r2SCAN meta-GGA predicts that tetragonal NpRh2Ge2 in I4/mmm, tetragonal has a nearest-neighbour Rh–Ge distance of 2.45 Å and a nearest-neighbour Np–Ge distance of 3.20 Å.